Computed values

orthorhombic Pt<sub>2</sub>Mo (Immm), -0.5% strain applied along the [100] axis; PET-OMat-S (machine-learned potential); lowest optical phonon frequency at Γ (imaginary shown as negative): 99.42 cm⁻¹
monoclinic PbLiRbSe<sub>2</sub> (C2/m); r2SCAN+rVV10; electron effective mass along b: 0.21 m₀; effective electron mass at 26° to the [101] direction: 0.45 m₀; effective electron mass m*<sub>e</sub> (∥ [10−1]): 0.76 m₀
monoclinic HfHgLaP<sub>3</sub> (P2<sub>1</sub>/m); MACE-MPA-0 (machine-learned potential); ΔE<sub>f</sub>: -0.8 eV atom⁻¹
rhombohedral diarsenic pentasulfide (R3c); r2SCAN meta-GGA; net magnetic moment μ: 0.0 μB/atom
Na3Bi2PuTe6 (C2/m); r2SCAN+rVV10; magnitude of the Pu spin magnetic moment with spin-orbit coupling: 4.79 μ_B; total spin moment M<sub>spin</sub> with spin–orbit coupling (SOC): 4.86 μB per formula unit
hexagonal NiSc<sub>3</sub>Y<sub>3</sub>Te<sub>2</sub> (P-62m); r2SCAN meta-GGA; density of electronic states at ε<sub>F</sub>: 1.05 per eV per atom
orthorhombic Nb<sub>2</sub>K<sub>4</sub>OS<sub>10</sub> (Pca2<sub>1</sub>); r2SCAN+rVV10; mean atoms-in-molecules (AIM) basin volume for K: 21.1 Å³; mean atoms-in-molecules (AIM) basin volume for Nb: 11.6 Å³; mean atoms-in-molecules (AIM) basin volume for O: 19.1 Å³; mean atoms-in-molecules (AIM) basin volume for S: 28.8 Å³
reedmergnerite (NaSi<sub>3</sub>BO<sub>8</sub>); revPBE+D3; shear modulus of a randomly oriented polycrystal: 47.4 GPa; polycrystalline elastic modulus E: 116 GPa; isotropic Poisson's ratio: 0.229; elastic stiffness constant C<sub>11</sub>: 214 GPa; elastic stiffness constant C<sub>12</sub>: 10.8 GPa; elastic stiffness constant C<sub>13</sub>: 47.0 GPa
Ba3ScP3 (Pnma); HSE06 hybrid DFT; calculated band gap E<sub>g</sub>: 1.7 eV
monoclinic FeGa<sub>2</sub>Zr<sub>6</sub>N<sub>3</sub> (C2/m); r2SCAN meta-GGA; lowest optical phonon frequency at Γ (imaginary shown as negative): 69.09 cm⁻¹
tetragonal Pt<sub>2</sub>TaTi (P4/mmm); r2SCAN meta-GGA; reflectance at 450 nm: 52 %; reflectance at 550 nm: 58 %; reflectance at 633 nm: 61 %; reflectance at 650 nm: 62 %
tetragonal PdFeZr<sub>2</sub>Sb<sub>2</sub> (I-42d), electrons as charge carriers; HSE06 with spin–orbit coupling; 900 K Seebeck coefficient when doped to 1e+18 carriers per cubic centimeter: -576 μV/K; 900 K Seebeck coefficient when doped to 1e+19 carriers per cubic centimeter: -491 μV/K; 900 K Seebeck coefficient when doped to 1e+20 carriers per cubic centimeter: -299 μV/K; 900 K Seebeck coefficient when doped to 1e+21 carriers per cubic centimeter: -137 μV/K
sillimanite (Al<sub>2</sub>SiO<sub>5</sub>), v<sub>Al</sub>, on the 4a site, fractional coordinates 0, 0, 0; r2SCAN with HSE06 band edges; E(−2/−3) - E<sub>VBM</sub>: 4.05 eV; E<sub>CBM</sub> - E(−2/−3): 3.02 eV
monoclinic GaRb<sub>3</sub>O<sub>3</sub> (C2/m); r2SCAN meta-GGA; Fröhlich polaron constant α of conduction electrons: 3.01; polaron binding energy for electrons: 109 meV; polaron-renormalized electron effective mass: 0.73 m₀; hole Fröhlich parameter α<sub>h</sub>: 14.8; averaged LO-phonon energy E<sub>LO</sub>: 35 meV
trigonal Sn<sub>2</sub>CuCoZr<sub>2</sub> (P3m1); r2SCAN meta-GGA (remark: metallic, and in good metals electrons carry most of the heat); bulk/shear modulus ratio: 1.66; longitudinal wave velocity: 5.08 km s⁻¹; speed of sound (transverse waves): 2.93 km s⁻¹; average acoustic velocity: 3.26 km s⁻¹; characteristic Debye temperature Θ: 366 K; minimum lattice thermal conductivity: 0.87 W/(m·K)
trigonal Ga<sub>2</sub>In<sub>3</sub>BSb<sub>6</sub> (P3m1); PET-OMAD-S (machine-learned potential); lowest optical phonon frequency at Γ (imaginary shown as negative): 22.89 cm⁻¹